First-principles data

| compound | symmetry | theory | remark | result |
|---|---|---|---|---|
| Ag1 Al6 Rh1 Ru2 | Amm2, orthorhombic | r²SCAN+rVV10 | - | volume of the unit cell 280.3 Å³; number of atoms in the cell 20 |
| Ag2 Mg2 Pd1 Sn1 | Cm, monoclinic | PET-MAD-S 1.6 (machine-learned potential) | - | volume of the unit cell (12 atoms) 214.0 Å³ |
| Cs1 Li1 Mn1 Te2 | I-4m2, tetragonal | HSEsol | not the ground state | volume of the unit cell (10 atoms) 318.6 Å³ |
| In6 S1 Se3 Te2 | Cm, monoclinic | PBE+D3(BJ) | - | volume of the unit cell (24 atoms) 737.8 Å³ |
| Ca2Ni15Cu2 | R-3m | DFT (r2SCAN) | - | volume of the unit cell (hexagonal axes) 708.5 Å³; number of formula units Z 3 |
| Ca1 Cu2 O2 | I4_1/amd, tetragonal | PBE+D3 | - | volume of the unit cell 261.0 Å³; number of formula units Z 4 |
| cubic perovskite rubidium trifluoromanganate | - | CHGNet 0.3.0 (machine-learned potential) | - | volume of the unit cell (5 atoms) 79.50 Å³; volume per atom 15.90 Å³ |
| 4H-germanium | - | GFN1-xTB (tight binding) | - | volume of the unit cell 194.8 Å³; number of atoms in the cell 8 |
| Sn2SbAs5 | Fmm2 | DFT (PBEsol) | - | volume of the unit cell 739.1 Å³; number of formula units Z 4 |
| Br5 Cs2 Sr1 Tl1 | Cmc2_1, orthorhombic | DFT (r2SCAN) | - | volume of the unit cell 1516 Å³; number of atoms in the cell 36 |
| Ag1 Ba1 Mg1 | P4/nmm, tetragonal | mBEEF | - | volume of the unit cell (6 atoms) 193.8 Å³ |
| Co1 Fe3 Ni1 Pd1 | P3m1, trigonal | EAM (force field) | - | volume of the unit cell 72.12 Å³; number of formula units Z 1; volume per atom 12.02 Å³ |